## Mg30ZnNbO32 (space group P4/mmm)
HSE06 results
calculated band gap: 2.02 eV